At the PBEsol level, LaLuO3 (P3m1, No. 156) shows a conventional cell volume of 71.54 Å³, a number of formula units Z of 1 and a volume per atom of 14.31 Å³. At the HSEsol level, cubic Na3PSe4 (I-43m) shows a volume of the conventional unit cell (16 atoms) of 379.8 Å³ and a volume per atom of 23.74 Å³. At the PBE+D3(BJ) level, Sc3B5N8 (P3m1, No. 156) shows a cell volume (16 atoms) of 159.2 Å³ and a volume per atom of 9.951 Å³. At the r2SCAN+rVV10 level, LaNbS4 (C2/c, No. 15) shows a unit-cell volume (24 atoms) of 559.4 Å³. At the r²SCAN level, LiScZrO4 (Pmc21) shows a unit cell volume of 166.6 Å³ and a number of formula units Z of 2. According to MACE-MPA-0 (machine-learned potential), ordered In0.75Al0.25As (Pmm2, No. 25) has a unit cell volume of 223.6 Å³, a number of atoms in the cell of 8 and a volume per atom of 27.95 Å³. According to r²SCAN, ZrOsAs (P-62m, No. 189) has a cell volume V of 148.9 Å³ and a number of formula units Z of 3. At the r2SCAN+rVV10 level, CsGa3Sb4 (C222, No. 21) shows a cell volume (Z = 4) of 1039 Å³. According to LDA, L12 MnNi3 has a volume of the conventional unit cell (Z = 1) of 41.29 Å³ and a volume per atom of 10.32 Å³. At the r²SCAN level, Ca6S5 (C2/m, No. 12) shows a volume of the unit cell of 549.4 Å³ and a number of formula units Z of 2. At the r²SCAN level, TaRe2SiN2 (P-3m1, No. 164) shows a volume of the conventional unit cell of 153.5 Å³, a number of atoms in the cell of 12 and a volume per atom of 12.79 Å³. According to r2SCAN+rVV10, BaHgSn2Br8 (P-1) has a unit cell volume of 430.7 Å³ and a number of formula units Z of 1. According to PBEsol, ordered Na0.5Li0.5NbO3 (C2/c, No. 15) has a unit cell volume of 523.7 Å³, a number of atoms in the cell of 40 and a volume per atom of 13.09 Å³. According to r2SCAN+U, CoI6 (I41/a, No. 88) has a unit cell volume (Z = 4) of 3150 Å³. At the r2SCAN+U level, NiInW2O8 (P1, No. 1) shows a cell volume of 274.1 Å³ and a number of formula units Z of 2. At the PBE level, SrZn2N2 (P-3m1, No. 164) shows a unit cell volume (5 atoms) of 68.89 Å³.